First-principles data

| crystal | space group | functional | superconducting critical temperature T_c (isotropic Migdal–Eliashberg, r2SCAN, with any spin–orbit coupling correction) [K] |
|---|---|---|---|
| ZrNb2C2 | Immm | isotropic Eliashberg theory in r2SCAN | 0.0 |